DFT results

Rb2PdOSe [Imm2] by DFT-LDA => ΔH_f -1.03 eV/atom